At the DFT-r2SCAN level, Li3Ba2TaN4 (C2/c) shows an isochoric heat capacity (50 K) of 49 J/(mol K), an isochoric heat capacity (100 K) of 98 J/(mol K), an isochoric heat capacity (200 K) of 163 J/(mol K), an isochoric heat capacity (298 K) of 198 J/(mol K), an isochoric heat capacity (600 K) of 233 J/(mol K) and an isochoric heat capacity (1000 K) of 243 J/(mol K). According to DFT-r2SCAN, PdAu2F8 (P21/c) has an isochoric heat capacity (50 K) of 65 J/(mol K), an isochoric heat capacity (100 K) of 126 J/(mol K), an isochoric heat capacity (200 K) of 197 J/(mol K), an isochoric heat capacity (298 K) of 230 J/(mol K), an isochoric heat capacity (600 K) of 262 J/(mol K) and an isochoric heat capacity (1000 K) of 270 J/(mol K). At the DFT-r2SCAN level, Mg2Co3CrS8 (R-3m) shows an isochoric heat capacity (50 K) of 34 J/(mol K), an isochoric heat capacity (100 K) of 127 J/(mol K), an isochoric heat capacity (200 K) of 253 J/(mol K), an isochoric heat capacity (298 K) of 300 J/(mol K), an isochoric heat capacity (600 K) of 336 J/(mol K) and an isochoric heat capacity (1000 K) of 344 J/(mol K). According to DFT-r2SCAN, BaGd2ZnO5 (Pnma) has an isochoric heat capacity (50 K) of 43.2 J/(mol K), an isochoric heat capacity (100 K) of 99.0 J/(mol K), an isochoric heat capacity (200 K) of 163.8 J/(mol K), an isochoric heat capacity (298 K) of 191.7 J/(mol K), an isochoric heat capacity (600 K) of 215.1 J/(mol K) and an isochoric heat capacity (1000 K) of 221.4 J/(mol K). At the DFT-r2SCAN level, NbPtGa (F-43m) shows an isochoric heat capacity (50 K) of 17.7 J/(mol K), an isochoric heat capacity (100 K) of 45.9 J/(mol K), an isochoric heat capacity (200 K) of 65.4 J/(mol K), an isochoric heat capacity (298 K) of 70.2 J/(mol K), an isochoric heat capacity (600 K) of 73.8 J/(mol K) and an isochoric heat capacity (1000 K) of 74.4 J/(mol K). According to r²SCAN+U, bixbyite-type ferric oxide (Fe2O3) has an isochoric heat capacity (50 K) of 7.5 J/(mol K), an isochoric heat capacity (100 K) of 32.5 J/(mol K), an isochoric heat capacity (200 K) of 75.0 J/(mol K), an isochoric heat capacity (298 K) of 96.0 J/(mol K), an isochoric heat capacity (600 K) of 116.0 J/(mol K) and an isochoric heat capacity (1000 K) of 121.5 J/(mol K). Experimentally, Fe2O3 (haematite, R-3c) has a heat capacity of 103.85 J/(mol K) (298 K). According to r²SCAN+rVV10, La2NI3 (C2/m) has an isochoric heat capacity (50 K) of 70.8 J/(mol K), an isochoric heat capacity (100 K) of 109.8 J/(mol K), an isochoric heat capacity (200 K) of 133.8 J/(mol K), an isochoric heat capacity (298 K) of 141.6 J/(mol K), an isochoric heat capacity (600 K) of 147.6 J/(mol K) and an isochoric heat capacity (1000 K) of 148.8 J/(mol K). According to DFT-r2SCAN, Ag2CdGeS4 (Pmn21) has an isochoric heat capacity (50 K) of 72.0 J/(mol K), an isochoric heat capacity (100 K) of 120.0 J/(mol K), an isochoric heat capacity (200 K) of 167.2 J/(mol K), an isochoric heat capacity (298 K) of 183.2 J/(mol K), an isochoric heat capacity (600 K) of 195.2 J/(mol K) and an isochoric heat capacity (1000 K) of 197.6 J/(mol K). According to DFT-r2SCAN, calcium fluoride (CaF2) (P42/mnm) has an isochoric heat capacity (50 K) of 13.5 J/(mol K), an isochoric heat capacity (100 K) of 33.6 J/(mol K), an isochoric heat capacity (200 K) of 57.0 J/(mol K), an isochoric heat capacity (298 K) of 65.4 J/(mol K), an isochoric heat capacity (600 K) of 72.3 J/(mol K) and an isochoric heat capacity (1000 K) of 73.8 J/(mol K). Experimentally, CaF2 (fluorite, Fm-3m) has a heat capacity of 66.9 J/(mol K) (298 K). At the r²SCAN+rVV10 level, HgVO3 (P-1) shows an isochoric heat capacity (50 K) of 28.0 J/(mol K), an isochoric heat capacity (100 K) of 51.0 J/(mol K), an isochoric heat capacity (200 K) of 79.5 J/(mol K), an isochoric heat capacity (298 K) of 95.5 J/(mol K), an isochoric heat capacity (600 K) of 114.5 J/(mol K) and an isochoric heat capacity (1000 K) of 120.5 J/(mol K). At the DFT-r2SCAN level, YFe2Si2 (I4/mmm) shows an isochoric heat capacity (50 K) of 18.0 J/(mol K), an isochoric heat capacity (100 K) of 56.5 J/(mol K), an isochoric heat capacity (200 K) of 96.5 J/(mol K), an isochoric heat capacity (298 K) of 110.0 J/(mol K), an isochoric heat capacity (600 K) of 121.0 J/(mol K) and an isochoric heat capacity (1000 K) of 123.5 J/(mol K). According to DFT-r2SCAN, EuZnSbF (P4/nmm) has an isochoric heat capacity (50 K) of 40.8 J/(mol K), an isochoric heat capacity (100 K) of 72.0 J/(mol K), an isochoric heat capacity (200 K) of 90.8 J/(mol K), an isochoric heat capacity (298 K) of 95.6 J/(mol K), an isochoric heat capacity (600 K) of 98.8 J/(mol K) and an isochoric heat capacity (1000 K) of 99.2 J/(mol K). At the DFT-r2SCAN level, Ba2LaRuO6 (C2/m) shows an isochoric heat capacity (50 K) of 58 J/(mol K), an isochoric heat capacity (100 K) of 116 J/(mol K), an isochoric heat capacity (200 K) of 180 J/(mol K), an isochoric heat capacity (298 K) of 210 J/(mol K), an isochoric heat capacity (600 K) of 238 J/(mol K) and an isochoric heat capacity (1000 K) of 245 J/(mol K). At the DFT-r2SCAN level, Pd2In3 (P-3m1) shows an isochoric heat capacity (50 K) of 57.5 J/(mol K), an isochoric heat capacity (100 K) of 98.5 J/(mol K), an isochoric heat capacity (200 K) of 117.0 J/(mol K), an isochoric heat capacity (298 K) of 121.0 J/(mol K), an isochoric heat capacity (600 K) of 124.0 J/(mol K) and an isochoric heat capacity (1000 K) of 124.5 J/(mol K). According to DFT-r2SCAN, CuRu2O6 (P42/mnm) has an isochoric heat capacity (50 K) of 15.3 J/(mol K), an isochoric heat capacity (100 K) of 59.4 J/(mol K), an isochoric heat capacity (200 K) of 130.5 J/(mol K), an isochoric heat capacity (298 K) of 169.2 J/(mol K), an isochoric heat capacity (600 K) of 207.9 J/(mol K) and an isochoric heat capacity (1000 K) of 217.8 J/(mol K). According to DFT-r2SCAN, TiCoRuAl (F-43m) has an isochoric heat capacity (50 K) of 8.4 J/(mol K), an isochoric heat capacity (100 K) of 39.2 J/(mol K), an isochoric heat capacity (200 K) of 75.2 J/(mol K), an isochoric heat capacity (298 K) of 87.6 J/(mol K), an isochoric heat capacity (600 K) of 96.4 J/(mol K) and an isochoric heat capacity (1000 K) of 98.4 J/(mol K). According to DFT-r2SCAN, palladium sulfate (PdSO4) (P42/m) has an isochoric heat capacity (50 K) of 17.4 J/(mol K), an isochoric heat capacity (100 K) of 40.2 J/(mol K), an isochoric heat capacity (200 K) of 73.2 J/(mol K), an isochoric heat capacity (298 K) of 95.4 J/(mol K), an isochoric heat capacity (600 K) of 128.4 J/(mol K) and an isochoric heat capacity (1000 K) of 141.0 J/(mol K). At the DFT-r2SCAN level, Sr2TiO3F2 (P4/nmm) shows an isochoric heat capacity (50 K) of 32.0 J/(mol K), an isochoric heat capacity (100 K) of 81.6 J/(mol K), an isochoric heat capacity (200 K) of 139.2 J/(mol K), an isochoric heat capacity (298 K) of 164.8 J/(mol K), an isochoric heat capacity (600 K) of 188.8 J/(mol K) and an isochoric heat capacity (1000 K) of 195.2 J/(mol K). According to DFT-r2SCAN, cesium cadmium nitrite (CsCd(NO2)3) (R3) has an isochoric heat capacity (50 K) of 74 J/(mol K), an isochoric heat capacity (100 K) of 134 J/(mol K), an isochoric heat capacity (200 K) of 177 J/(mol K), an isochoric heat capacity (298 K) of 197 J/(mol K), an isochoric heat capacity (600 K) of 236 J/(mol K) and an isochoric heat capacity (1000 K) of 257 J/(mol K). According to r²SCAN+rVV10, Bi4SnSe7 (P-3m1) has an isochoric heat capacity (50 K) of 160 J/(mol K), an isochoric heat capacity (100 K) of 248 J/(mol K), an isochoric heat capacity (200 K) of 284 J/(mol K), an isochoric heat capacity (298 K) of 293 J/(mol K), an isochoric heat capacity (600 K) of 298 J/(mol K) and an isochoric heat capacity (1000 K) of 299 J/(mol K). According to r²SCAN+U, Sr2FeAsO6 (Fm-3m) has an isochoric heat capacity (50 K) of 29 J/(mol K), an isochoric heat capacity (100 K) of 87 J/(mol K), an isochoric heat capacity (200 K) of 162 J/(mol K), an isochoric heat capacity (298 K) of 198 J/(mol K), an isochoric heat capacity (600 K) of 234 J/(mol K) and an isochoric heat capacity (1000 K) of 244 J/(mol K). At the DFT-r2SCAN level, Bi3InO6 (R-3) shows an isochoric heat capacity (50 K) of 62 J/(mol K), an isochoric heat capacity (100 K) of 119 J/(mol K), an isochoric heat capacity (200 K) of 185 J/(mol K), an isochoric heat capacity (298 K) of 214 J/(mol K), an isochoric heat capacity (600 K) of 239 J/(mol K) and an isochoric heat capacity (1000 K) of 246 J/(mol K). According to r²SCAN+rVV10, K4SnTe2Se2 (Pnma) has an isochoric heat capacity (50 K) of 121.5 J/(mol K), an isochoric heat capacity (100 K) of 183.6 J/(mol K), an isochoric heat capacity (200 K) of 212.4 J/(mol K), an isochoric heat capacity (298 K) of 218.7 J/(mol K), an isochoric heat capacity (600 K) of 223.2 J/(mol K) and an isochoric heat capacity (1000 K) of 224.1 J/(mol K). At the DFT-r2SCAN level, NaSr2PuO6 (P21/c) shows an isochoric heat capacity (50 K) of 44 J/(mol K), an isochoric heat capacity (100 K) of 102 J/(mol K), an isochoric heat capacity (200 K) of 174 J/(mol K), an isochoric heat capacity (298 K) of 206 J/(mol K), an isochoric heat capacity (600 K) of 237 J/(mol K) and an isochoric heat capacity (1000 K) of 245 J/(mol K). At the DFT-r2SCAN level, Ba5V3O12F (P63/m) shows an isochoric heat capacity (50 K) of 122 J/(mol K), an isochoric heat capacity (100 K) of 237 J/(mol K), an isochoric heat capacity (200 K) of 355 J/(mol K), an isochoric heat capacity (298 K) of 414 J/(mol K), an isochoric heat capacity (600 K) of 485 J/(mol K) and an isochoric heat capacity (1000 K) of 508 J/(mol K). According to r²SCAN+rVV10, titanium hydrogen phosphate (Ti(H2PO4)(PO4)) (P21/c) has an isochoric heat capacity (50 K) of 27 J/(mol K), an isochoric heat capacity (100 K) of 72 J/(mol K), an isochoric heat capacity (200 K) of 142 J/(mol K), an isochoric heat capacity (298 K) of 188 J/(mol K), an isochoric heat capacity (600 K) of 260 J/(mol K) and an isochoric heat capacity (1000 K) of 290 J/(mol K). At the r²SCAN+U level, VP2O7 (Fdd2) shows an isochoric heat capacity (50 K) of 24 J/(mol K), an isochoric heat capacity (100 K) of 61 J/(mol K), an isochoric heat capacity (200 K) of 119 J/(mol K), an isochoric heat capacity (298 K) of 155 J/(mol K), an isochoric heat capacity (600 K) of 210 J/(mol K) and an isochoric heat capacity (1000 K) of 233 J/(mol K). According to DFT-r2SCAN, Mg6CdZnO8 (P4/mmm) has an isochoric heat capacity (50 K) of 21 J/(mol K), an isochoric heat capacity (100 K) of 104 J/(mol K), an isochoric heat capacity (200 K) of 248 J/(mol K), an isochoric heat capacity (298 K) of 315 J/(mol K), an isochoric heat capacity (600 K) of 374 J/(mol K) and an isochoric heat capacity (1000 K) of 390 J/(mol K). At the DFT-r2SCAN level, distrontium rhodate (Sr2RhO4) (I41/acd) shows an isochoric heat capacity (50 K) of 30.1 J/(mol K), an isochoric heat capacity (100 K) of 72.8 J/(mol K), an isochoric heat capacity (200 K) of 123.9 J/(mol K), an isochoric heat capacity (298 K) of 146.3 J/(mol K), an isochoric heat capacity (600 K) of 165.9 J/(mol K) and an isochoric heat capacity (1000 K) of 171.5 J/(mol K). At the DFT-r2SCAN level, NaGdRe4O16·4H2O (P-4n2) shows an isochoric heat capacity (50 K) of 156 J/(mol K), an isochoric heat capacity (100 K) of 289 J/(mol K), an isochoric heat capacity (200 K) of 456 J/(mol K), an isochoric heat capacity (298 K) of 551 J/(mol K), an isochoric heat capacity (600 K) of 687 J/(mol K) and an isochoric heat capacity (1000 K) of 751 J/(mol K). According to r²SCAN+U, LiMnF4·H2O (Pnma) has an isochoric heat capacity (50 K) of 24.3 J/(mol K), an isochoric heat capacity (100 K) of 72.0 J/(mol K), an isochoric heat capacity (200 K) of 131.4 J/(mol K), an isochoric heat capacity (298 K) of 160.2 J/(mol K), an isochoric heat capacity (600 K) of 190.8 J/(mol K) and an isochoric heat capacity (1000 K) of 202.5 J/(mol K). According to DFT-r2SCAN, rocksalt titanium nitride (TiN) (Fm-3m) has an isochoric heat capacity (50 K) of 1.8 J/(mol K), an isochoric heat capacity (100 K) of 11.0 J/(mol K), an isochoric heat capacity (200 K) of 27.4 J/(mol K), an isochoric heat capacity (298 K) of 36.6 J/(mol K), an isochoric heat capacity (600 K) of 45.8 J/(mol K) and an isochoric heat capacity (1000 K) of 48.4 J/(mol K). Measurements on it find a heat capacity of 37.1 J/(mol K) (B1, 298.15 K).